First-principles data

| Compound | Functional | Remark | Result |
|---|---|---|---|
| melt-quenched amorphous Nb14.7W6.3Ti5.8Si2O71.2 | r2SCAN+rVV10 | a learned potential made the glass | harmonic heat capacity at 500 K 0.540 J/g·K; harmonic heat capacity at 600 K 0.562 J/g·K |
| amorphous Ge38Se62 | r2SCAN+rVV10 | a learned potential made the glass | harmonic heat capacity at 500 K 0.319 J/g·K; harmonic heat capacity at 600 K 0.321 J/g·K |
| melt-quenched amorphous boron-carbon (35 at.% B and 65 at.% C, 2.583 g/cm3) | r2SCAN+rVV10 | a learned potential made the glass | harmonic heat capacity at 500 K 1.42 J/g·K; harmonic heat capacity at 600 K 1.59 J/g·K |
| melt-quenched amorphous SiC9.444N0.667 (3.176 g/cm3) | r2SCAN+rVV10 | a learned potential made the glass; the glass is under strong stress | harmonic heat capacity at 500 K 1.15 J/g·K; harmonic heat capacity at 600 K 1.30 J/g·K |
| amorphous Zr50Ti30Pb20 oxide | r2SCAN+rVV10 | a learned potential made the glass | harmonic heat capacity at 100 K 0.174 J/g·K; harmonic heat capacity at 150 K 0.261 J/g·K; harmonic heat capacity at 200 K 0.328 J/g·K; harmonic heat capacity at 250 K 0.377 J/g·K; harmonic heat capacity at 300 K 0.413 J/g·K; harmonic heat capacity at 400 K 0.457 J/g·K |
| melt-quenched amorphous B18.5P9.1Si7.3O65.1 | r2SCAN+rVV10 | a learned potential made the glass | harmonic heat capacity at 100 K 0.287 J/g·K; harmonic heat capacity at 150 K 0.435 J/g·K; harmonic heat capacity at 200 K 0.568 J/g·K; harmonic heat capacity at 250 K 0.685 J/g·K; harmonic heat capacity at 300 K 0.786 J/g·K; harmonic heat capacity at 400 K 0.948 J/g·K |
| melt-quenched amorphous B18.6Si18.6O57.7N5 | r2SCAN+rVV10 | a learned potential made the glass | harmonic heat capacity at 100 K 0.292 J/g·K; harmonic heat capacity at 150 K 0.444 J/g·K; harmonic heat capacity at 200 K 0.578 J/g·K; harmonic heat capacity at 250 K 0.695 J/g·K; harmonic heat capacity at 300 K 0.796 J/g·K; harmonic heat capacity at 400 K 0.958 J/g·K |
| melt-quenched amorphous Si20.5B8.3La7.2O64.1 | r2SCAN+rVV10 | a learned potential made the glass | harmonic heat capacity at 500 K 0.732 J/g·K; harmonic heat capacity at 600 K 0.777 J/g·K |
| melt-quenched amorphous Si13.3Al12.4B12.4La4.7O29.7N27.4 | r2SCAN+rVV10 | a learned potential made the glass | harmonic heat capacity at 100 K 0.203 J/g·K; harmonic heat capacity at 150 K 0.331 J/g·K; harmonic heat capacity at 200 K 0.445 J/g·K; harmonic heat capacity at 250 K 0.542 J/g·K; harmonic heat capacity at 300 K 0.624 J/g·K; harmonic heat capacity at 400 K 0.746 J/g·K |